## Hf3Si4AsTe (Cmcm)
r2SCAN, for its lowest face results
surface energy γ: 0.33 J m⁻²
work function Φ: 4.87 eV